Computed values

With DFT (r2SCAN), we obtain for Cu2Te2O5Br2 (P-4) (at 600 K) a lattice thermal conductivity of 0.61 W/(m K), an isotopically pure lattice thermal conductivity of 0.61 W/(m K), a lattice thermal conductivity in 100 nm grains of 0.57 W/(m K), a lattice thermal diffusivity of 0.28 mm²/s, an isochoric heat capacity of 2.17 MJ/(m³ K) and a heat capacity weighted anharmonic linewidth percent of frequency of 7.4.